First-principles data

- UHg2Ag2S6 (C2/m, monoclinic): r²SCAN+rVV10 occupied U 5f band center relative to the valence band maximum -1.82 eV, occupation n_3p per S atom 4.6, occupied S 3p band center relative to the valence band maximum -3.08 eV
- 24R-SiC, point defect V_{Si}, 3a site at (0, 0, 0.71): r²SCAN with HSE06 band edges (+/2+) level relative to the valence band maximum 1.40 eV, (+/2+) level's depth below the conduction band minimum 1.21 eV, (−/+) level relative to the valence band maximum 1.81 eV, (−/+) level's depth below the conduction band minimum 0.80 eV, (2−/−) level relative to the valence band maximum 2.53 eV, (2−/−) level's depth below the conduction band minimum 0.08 eV
- a-B16.6Si11.2Zr8.3O63.9: r²SCAN+rVV10 (remark: a learned potential made the glass; this method failed its lab check; its conductivities tend to be low) vibrational thermal conductivity at 600 K in the Allen–Feldman model 0.776 W/(m·K)
- Cu2Ti (P6/mmm, hexagonal): HSEsol density of states within about 0.2 eV of the Fermi energy 0.546 states/eV per atom, Fermi-surface average of vF 5.252 10⁵ m/s
- Sn2ZrSr2BaO9 (P3m1, trigonal): rigid-ion Morse (force field) softest optical mode frequency at q = 0 (negative if unstable) 87.49 1/cm
- SrNiF4 (I4/mcm): r²SCAN+U total magnetic moment per atom 0.33 μB per atom
- wurtzite AlN (P63mc), S on N's site next to interstitial N: HSE06 metastable (−/0) level relative to the valence band maximum 5.27 eV, metastable (−/0) level's depth below the conduction band minimum 0.32 eV
- RuVAs (F-43m, cubic), point defect C_{As}, growth conditions giving the lowest defect formation energy: r²SCAN with HSE06 band edges (remark: further charges may be stable) formation energy (charge +1, Fermi level at VBM) 4.32 eV, formation energy (charge 0, Fermi level at VBM) 4.74 eV, formation energy (charge -1, Fermi level at VBM) 5.15 eV
- Bi3AsSe3 (P21/m, monoclinic): r²SCAN+rVV10 dNN(Bi–Se) 2.74 Å, dNN(Bi–As) 2.87 Å
- Ho4NiB14 (P4/mnc): r²SCAN Ho 5d PDOS at EF (states/eV/Ho atom) 0.19, Ni 3d PDOS at EF (states/eV/Ni atom) 0.34, B 2p PDOS at EF (states/eV/B atom) 0.078
- Zn2MgSc (Fm-3m, cubic): r²SCAN imaginary part of the dielectric constant due to interband transitions at 0.5 eV 11, imaginary part of the dielectric constant due to interband transitions at 0.75 eV 15, imaginary part of the dielectric constant due to interband transitions at 1 eV 29, imaginary part of the dielectric constant due to interband transitions at 1.25 eV 33, imaginary part of the dielectric constant due to interband transitions at 1.5 eV 19, imaginary part of the dielectric constant due to interband transitions at 2 eV 12
- NiFr2I4 (P21/m, monoclinic): r²SCAN+U+rVV10 formation energy relative to the convex hull 26 meV atom⁻¹, calculated density 5.22 g/cm³, ΔHf (incl. SOC) -1.085 eV per atom